Calculated properties

PBEsol predicts that AlInWO6 [P312] (+2% biaxial strain in the (10-10) plane) has a lowest optical phonon frequency at Γ (imaginary shown as negative) of 110.6 cm^-1, a direction-averaged optical dielectric constant of 5.939 and a directionally averaged long-wavelength refractive index of 2.437.
r2SCAN shifted to the HSE06 gap predicts that Cd₅OS₄ [I-4m2] has a zero-frequency electronic refractive index of 2.32, an electronic dielectric constant of 5.37, an index of refraction at 589 nm of 2.53, an optical birefringence (λ → ∞) of 0.034, a birefringence Δn at 589 nm of 0.085 and a photon energy at which the direct absorption coefficient reaches 1 μm⁻¹ of 1.76 eV.
r²SCAN predicts that RuIrGaAl [F-43m] has a CIELAB lightness L* of 66, a CIELAB a* of -4, a color parameter b* of -5 and a C* of 7.
r²SCAN gives Al₁₁O₁₅N [P1] a cv at 298 K of 0.772 kJ/(kg K).
r2SCAN+rVV10 gives BiGeTe3 [C2/m] (at 300 K) a phononic part of the thermal conductivity for heat flow along the crystallographic a axis of 0.43 W/m·K, a lattice thermal conductivity along [010] of 1.2 W/m·K and a κL,c of 1.7 W/m·K.
r²SCAN gives SrIr₃Si₂ [Imma] a real part of the relative permittivity at 633 nm of -0.55 and an ε2 at 633 nm of 11.
r2SCAN+rVV10 gives BaLaCuTeSe₂ [Pnma] a calculated smallest direct band-gap energy Eg,dir of 1.03 eV and a calculated energy gap including spin-orbit interaction of 0.94 eV.
r²SCAN gives a-Co₅₈Nb₁₆Si₁₆B₁₀ (at.%) (remark: a learned potential made the glass) a density ρ of 7.90 g cm⁻³.